Within r2SCAN+rVV10 and r2SCAN, As6Ca8Sr (R-3) is found to have a Fröhlich coupling constant α for holes of 1.57, an E_bind of the hole polaron of 43 meV, a polaron-renormalized hole effective mass of 0.94 m0 and an averaged LO-phonon energy ELO of 27 meV.
Within r²SCAN, InRh2Zr (I4/mmm) is found to have a Tc with μ* = 0.10 of 0.00 K and a Tc with μ* = 0.16 of 0.00 K.
The (11-20) face of In5N4P (R3m) (thickness t = 3.6 Å) was studied in PBEsol, where its conduction band minimum below the vacuum level equals 4.17 eV.
TaS3 (10-2) [P21/m] on Al5C3N (0001) [P63/mmc] was studied in r2SCAN+rVV10, where its closest atomic contact across the interface equals 2.49 Å and its interface dipole equals 0.56 eV.
Within r2SCAN+rVV10, W2C (111) covered by Re (0001) is found to have a work of separation of 4.14 J/m², a Wad (capped at 2γ_metal) of 4.14 J/m², a θc of 73 degrees and an interface spacing of 1.68 Å.
AcCu2NaSb2 (P-3m1) was studied in HSE06, where its calculated E_gap equals 0.00 eV.
Within r²SCAN, Cs4F12Ga2KLi (R-3m) is found to have a ΔE_hull of 0.0 meV atom⁻¹, an E_coh per atom of 4.16 eV per atom and a D_calc of 4.47 g/cm³.
CsCr(AsO4)2 (C2/m) was studied in r2SCAN+U, where its effective density of states at the valence band edge at room temperature equals 2.6e+20 cm^-3, its separation of the two highest valence bands in the VBM spin channel equals 0.17 eV and its energy offset to the valence-band maximum of the other spin channel equals 0.20 eV.
Within r²SCAN, NdSe2 (P4/nmm) is found to have a spectral position of the reflectivity minimum of 510 nm and a dip reflectivity R_dip of 16 %.
AlCuHg2S4 (I-4) was studied in first-order quasi-harmonic phonons in HSE06 (with r2SCAN's k-mesh correction), where its HSE06 volume at room temperature including vibrational effects equals 22.17 Å³/atom and its absolute ratio of negative- to positive-Grüneisen mode contributions to thermal expansion at room temperature (HSE06) equals 6 %.
BeGe2Na2O6 (Fdd2) was studied in r²SCAN, where its CBM effective mass equals 0.46 m0.
Sc6InAl (P4/mmm) was studied in r²SCAN, where its Sc 3d projected DOS at the Fermi level (states/eV per Sc atom) equals 0.74, its In 5s projected DOS at the Fermi level (states/eV per In atom) equals 0.003, its In 5p projected DOS at the Fermi level (states/eV per In atom) equals 0.15 and its Al 3p projected DOS at the Fermi level (states/eV per Al atom) equals 0.18.